Co2PdGe (space group Fm-3m, #225) by r2SCAN (remark: doubtful) → volume of the unit cell 202.2 Å³, number of formula units Z 4
Ti5NbSn2 (space group I4/mmm, #139) by r2SCAN → cell volume (16 atoms) 288.2 Å³, volume per atom 18.01 Å³
Zr3N4 (space group Pnma) by r2SCAN → volume of the conventional unit cell 330.7 Å³, number of formula units Z 4, volume per atom 11.81 Å³
AgPSe (space group Pnma, #62) by MACE-MPA-0 (machine-learned potential) → unit-cell volume 277.7 Å³, number of atoms in the cell 12